Simulation summary

Na2UTeO7 (Ama2, No. 40), evaluated at temperature T = 300 K by r²SCAN -> lattice thermal conductivity along the a axis 1.8 W/mK, lattice thermal conductivity along the b axis 1.5 W/mK, κ_lat (c axis) 1.1 W/mK
quadruple perovskite CaCu3Ti4O12 by Boltzmann equation in r²SCAN+U -> mean relative phonon linewidth at room temperature (BTE, r2SCAN+U) 2.48 %